| formula | symmetry | case | experimental value | method | remark | result |
|---|---|---|---|---|---|---|
| trigonal B2AlP2Sb | P3m1, no. 156 | - | - | DFT-PBEsol | doubtful: the gap is so narrow that the bands may be inverted | m_h* (harmonic average over directions) 0.284 m_0 |
| ZnTe | F-43m | -1% biaxial strain in the (001) plane | unstrained ZnTe (F-43m): hole mass 0.68 m_e, shear modulus 23 GPa (polycrystal, 298 K), Young's modulus 61.1 GPa, Poisson's ratio 0.3 | DFT-PBEsol | - | m_h* (harmonic average over directions) 0.185 m_0; isotropic shear modulus μ (Hill approximation) 24.18 GPa; E_VRH 63.13 GPa; energy relative to the unstrained structure 1.653 meV/atom; Poisson's ratio (Hill) 0.306 |